Compound & Space group & Method & R(450 nm) [%] & R(550 nm) [%] & R(633 nm) [%] & R(650 nm) [%] \\
\hline
Fe$_2$Co$_3$Si & Cmmm, no. 65 & r2SCAN & 52 & 50 & 52 & 52 \\
TaIr$_2$Ge$_2$ & Pnnm, no. 58 & r2SCAN & 50 & 50 & 48 & 48 \\
SrCu$_2$Ag$_3$ & P6/mmm, no. 191 & r2SCAN & 57 & 73 & 81 & 82 \\
Sr2MgIr4Ge3 & P-4m2 & r2SCAN & 52 & 51 & 51 & 51 \\
Sc$_3$Ir$_2$CuAl$_3$ & P$\bar{6}$2m, no. 189 & r2SCAN & 58 & 53 & 60 & 60 \\
Y$_2$TiIr$_3$ & P6$_3$/mmc, no. 194 & r2SCAN & 51 & 51 & 57 & 58 \\
NbNiCu & P-6m2 & r2SCAN & 65 & 60 & 54 & 54 \\
BaSrCu$_2$Sb$_2$ & P$\bar{3}$m1, no. 164 & r2SCAN+rVV10 & 43 & 49 & 48 & 48 \\